DFT results

TeI2 (Pnma) was studied in r2SCAN+rVV10, where its volume of the conventional unit cell (12 atoms) equals 505.1 Å³ and its volume per atom equals 42.09 Å³. Within GGA-PBEsol, NbC (F-43m) is found to have a volume of the conventional unit cell (8 atoms) of 110.4 Å³ and a volume per atom of 13.80 Å³. Within r2SCAN meta-GGA, LiSn3Sb(PO4)6 (R3) is found to have a volume of the conventional unit cell (hexagonal axes) of 1373 Å³, a number of atoms in the cell of 105 and a volume per atom of 13.08 Å³. CoNiSi4 (R-3m) was studied in PET-OMat-S (machine-learned potential), where its volume of the conventional unit cell (hexagonal axes, 36 atoms) equals 467.1 Å³. AgGaSn2Bi4 (Cm) was studied in r2SCAN+rVV10, where its volume of the conventional unit cell (160 atoms) equals 4922 Å³. AgPbSn (Fmmm) was studied in GGA-PBEsol, where its volume of the conventional unit cell equals 576.2 Å³, its number of formula units Z equals 8 and its volume per atom equals 24.01 Å³. CoSi (R-3m) was studied in r2SCAN meta-GGA, where its volume of the conventional unit cell (hexagonal axes, Z = 3) equals 63.19 Å³. CuPt-ordered InGaSb2 (R3m) was studied in GGA-PBEsol, where its volume of the conventional unit cell (hexagonal axes, 12 atoms) equals 379.2 Å³ and its volume per atom equals 31.60 Å³. Within r2SCAN meta-GGA, YSc2RhIn3Ge2 (Amm2) is found to have a volume of the conventional unit cell of 369.4 Å³ and a number of atoms in the cell of 18. Mg2Cd4Se3STe2 (P1) was studied in r2SCAN meta-GGA, where its volume of the conventional unit cell (Z = 1) equals 353.7 Å³. MgHfRhGa (F-43m) was studied in r2SCAN meta-GGA, where its volume of the conventional unit cell equals 266.2 Å³ and its number of formula units Z equals 4. fluorite-type PtGa2 was studied in PET-MAD-S 1.6 (machine-learned potential), where its volume of the conventional unit cell equals 210.5 Å³ and its number of formula units Z equals 4.